{"compound": "Na₄Mn₂O₅", "space_group": "Fddd", "method": "r²SCAN", "mean local plus induced spin moment per Mn atom [μB]": 3.83}
{"compound": "manganese(II) tellurite", "space_group": "Pnma", "method": "r2SCAN+U", "mean local plus induced spin moment per Mn atom [μB]": 5}
{"compound": "MnInCl2F", "space_group": "P4/mmm", "method": "r2SCAN+U", "mean local plus induced spin moment per Mn atom [μB]": 5}
{"compound": "KPt(PO₄)₂", "space_group": "P3̄", "method": "r²SCAN", "mean local plus induced spin moment per Pt atom [μB]": 0.95}
{"compound": "Cs₂K₃OsO₆", "space_group": "C2/m", "method": "r²SCAN", "mean local plus induced spin moment per Os atom [μB]": 1}
{"compound": "La₂CoPdO₆", "space_group": "P2₁/c", "method": "r2SCAN+U", "mean local plus induced spin moment per Co atom [μB]": 3}
{"compound": "Ca₂EuI₆", "space_group": "C2/m", "method": "r2SCAN+U", "mean local plus induced spin moment per Eu atom [μB]": 6.96}
{"compound": "Li₄SnRuO₆", "space_group": "C2", "method": "r²SCAN", "mean local plus induced spin moment per Ru atom [μB]": 1.99}